Simulation summary

1. DyPd4P3 (P4/mmm): r²SCAN volume of the unit cell 127.9 Å³, number of atoms in the cell 8
2. MoNi₈ (I4/mmm): r²SCAN volume of the conventional unit cell (Z = 2) 196.7 Å³
3. spinel ZnCr₂O₄: rev-vdW-DF2 unit cell volume (56 atoms) 577.9 Å³
4. Mo₃Cu (Cmmm): EAM (force field) conventional cell volume (8 atoms) 121.8 Å³
5. 1T-MnO₂: r²SCAN+rVV10 cell volume V (Z = 1) 31.14 Å³, volume per atom 10.38 Å³
6. AlB₂As₃ (P3m1): rMS-RPBEl volume of the unit cell 101.5 Å³, number of atoms in the cell 6
7. CrCoGe (P6₃/mmc): HSE cell volume (6 atoms) 78.75 Å³
8. AgFe2OCl5 (Cm): r²SCAN+U+rVV10 cell volume (Z = 2) 376.0 Å³, volume per atom 20.89 Å³
9. bcc V: AM05 conventional cell volume (2 atoms) 25.98 Å³
10. ZrTiSi₂O₈ (P3): LAK volume of the conventional unit cell 232.7 Å³, number of atoms in the cell 12, volume per atom 19.40 Å³
11. NiGeAs (F4̄3m): GGA-PBE unit cell volume 199.9 Å³, number of atoms in the cell 12
12. CrHS₂ (I4₁md): GGA-PBE unit-cell volume (32 atoms) 525.4 Å³, volume per atom 16.42 Å³
13. YMnO₂(BO₃) (P3): r²SCAN+U unit-cell volume 519.8 Å³, number of formula units Z 6
14. RuSi₆₄ (P4̄3m): r²SCAN unit cell volume 1294 Å³, number of atoms in the cell 65
15. CO₂ (C2): MACE-MPA-0 (machine-learned potential) conventional cell volume (24 atoms) 232.0 Å³
16. Ru₂Zn₃ (P4₁32): r²SCAN unit-cell volume 283.6 Å³, number of formula units Z 4, volume per atom 14.18 Å³
17. Co₂Ni₃Si₁₀ (Immm): r²SCAN unit cell volume 379.7 Å³, number of formula units Z 2, volume per atom 12.66 Å³
18. CsHg₂MnI₈ (P1̄): r²SCAN+U+rVV10 unit cell volume 489.7 Å³, number of atoms in the cell 12, volume per atom 40.81 Å³
19. GaSBr (Pmn21): BEEF-vdW unit cell volume (6 atoms) 171.4 Å³, volume per atom 28.56 Å³
20. RhAu₃ (Pm3̄m): r²SCAN unit-cell volume (Z = 1) 66.33 Å³
21. Li₃CuCl₄ (R3m): PET-OMat-S (machine-learned potential) conventional cell volume (hexagonal axes) 491.5 Å³, number of formula units Z 3
22. GdInPb (P6₃/mmc): PET-OMat-S (machine-learned potential) unit cell volume 170.8 Å³, number of formula units Z 2, volume per atom 28.46 Å³
23. HfTaSi (P4/nmm): SCAN volume of the unit cell (Z = 2) 104.5 Å³, volume per atom 17.41 Å³
24. HfSn₃O₈ (P2/m): GGA-PBE volume of the unit cell (12 atoms) 151.2 Å³
25. MnClF (R3̄m): r²SCAN+rVV10 cell volume (hexagonal axes) 304.2 Å³, number of atoms in the cell 18
26. ZrTiTe₃ (P2₁/m): r²SCAN conventional cell volume (10 atoms) 273.2 Å³
27. InAl3SbAs3 (P3m1): r²SCAN conventional cell volume 206.4 Å³, number of atoms in the cell 8, volume per atom 25.80 Å³
28. Ca₂RhAg (Fm3̄m): r²SCAN volume of the conventional unit cell 350.7 Å³, number of atoms in the cell 16
29. SrMg₁₁Pt (C2/m): r²SCAN unit-cell volume (26 atoms) 599.6 Å³
30. pyrite-type SiP2 (Pa-3): revTPSS unit cell volume (Z = 4) 184.2 Å³
31. UO₂ (Fm3̄m): revPBE cell volume 161.9 Å³, number of formula units Z 4
32. ZnAlPS (R3m): HSE06+D3 unit cell volume (hexagonal axes) 234.1 Å³, number of formula units Z 3